First-principles data

Ce1 In1 Rh1 (P$\bar{6}$2m) by PBEsol with the coupling to phonons => γ 14.94 mJ/(mol K²)
MgVO2 (R-3m) by r2SCAN+U => crystal density 4.61 g/cc
Ni1 Sb2 Zn1 (P$\bar{3}$m1) by r²SCAN => crystal density 7.76 g/cc, energy above the convex hull of competing phases 67 meV atom⁻¹, E$_{coh}$ 2.93 eV per atom, total DOS at the Fermi energy 0.38 per eV per atom
Li2Al3Sn (P4/mmm) by r²SCAN => volume 18 Å³ per atom
Al1 Lu1 Mn1 (P4$_1$22), double counting: fixed, kelvin: 600 by PBEsol+DMFT at 600 K with a fixed double counting => magnetic-ion character at the poorer band edge in DMFT, set to 0 if gapless or if a wide band determines the gap 0.0 %
Cd1 Na1 O2 Rb1 (C2/c) by HSE06 => theoretical direct band gap 2.57 eV
AlB2-type vanadium diboride (P6/mmm), under uniaxial strain of +0.75% in the [11$\bar{2}$0] direction by AM05 => mean density of states in a window of roughly ±0.2 eV centred on E$_F$ 0.389 states/eV per atom, ⟨v$_F$⟩ 5.025 10⁵ m/s, Drude ħω_p (rms average over x, y and z) 6.161 eV, direction-averaged ρλ 7.051 10⁻¹⁶ Ω m², E$_{strained}$ − E$_{unstrained}$ 0.847 meV atom⁻¹, uniaxial stress (+ tensile, − compressive) 4.878 GPa
I4 K2 Sn1 (C2/m), gap: HSE06, wavelength: 589, thickness: 500 by r2SCAN with independent particles and HSE06's gap, at long wavelengths => long-wavelength refractive index (IPA) 1.93, Δn(ω→0) in the IPA 0.059
Ir2B (P63/mmc) by r²SCAN => magnetic moment 0.0 Bohr magnetons per atom
Au1 Sc1 Se2 (R$\bar{3}$m) by r2SCAN+rVV10 => formation energy per atom -1.2 eV per atom
K$_2$Mg(CO$_3$)$_2$ (potassium magnesium carbonate) (R$\bar{3}$m) by DD-r2SCANH => offset of the lowest direct gap above the band gap computed with DD-r²SCANH 0.00 eV
hexagonal LiZnSb (P63mc) by r2SCANh => formation energy per atom -0.5 eV per atom